Simulation summary

| compound | symmetry | method | result |
|---|---|---|---|
| Ba$_{3}$GeAs | P2$_{1}$/m | r2SCAN+rVV10 | quadrupole coupling size (As) 6.11 MHz; highest NQR line (As) 3.42 MHz |
| SrCuMnTe$_{3}$ | P2$_{1}$/m | r2SCAN+rVV10 | quadrupole coupling size (Cu) 5.19 MHz; highest NQR line (Cu) 2.79 MHz; field gradient Vzz (Mn) -0.32 ×10²¹ V/m²; field gradient's asymmetry (Mn) 0.81; quadrupole coupling size (Mn) 2.52 MHz; highest NQR line (Mn) 0.688 MHz |
| BiGa$_{2}$BO$_{6}$ | C2/c | r2SCAN | quadrupole coupling size (Ga) 37.6 MHz; highest NQR line (Ga) 18.9 MHz; field gradient Vzz (B) -0.21 ×10²¹ V/m²; field gradient's asymmetry (B) 0.43; quadrupole coupling size (B) 0.206 MHz; highest NQR line (B) 0.106 MHz |
| C7HClKNO4 | P21/c | r2SCAN+rVV10 | quadrupole coupling size (N) 3.54 MHz; highest NQR line (N) 3.00 MHz; field gradient Vzz (H) 2.75 ×10²¹ V/m²; field gradient's asymmetry (H) 0.09; quadrupole coupling size (H) 0.190 MHz; highest NQR line (H) 0.147 MHz |
| CsScThSe5 | Cmcm | r2SCAN+rVV10 | quadrupole coupling size (Sc) 7.84 MHz; highest NQR line (Sc) 1.55 MHz; field gradient Vzz (Th) -17.6 ×10²¹ V/m²; field gradient's asymmetry (Th) 0.19; quadrupole coupling size (Th) 1321 MHz; highest NQR line (Th) 393 MHz |
| CuRe$_{2}$O$_{8}$ (copper(II) perrhenate) | P-1 | r2SCAN+U+rVV10 | quadrupole coupling size (Re) 167 MHz; highest NQR line (Re) 45.8 MHz |
| ordered Fr$_{2}$K$_{0.5}$Li$_{0.5}$GaF$_{6}$ | R-3m | r2SCAN | quadrupole coupling size (Li) 0.069 MHz; highest NQR line (Li) 0.034 MHz; field gradient Vzz (Ga) -0.60 ×10²¹ V/m²; field gradient's asymmetry (Ga) 0.00; quadrupole coupling size (Ga) 2.48 MHz; highest NQR line (Ga) 1.24 MHz |
| GdNiGe$_{2}$ | Cmcm | r2SCAN | quadrupole coupling size (Ni) 4.25 MHz; highest NQR line (Ni) 2.20 MHz |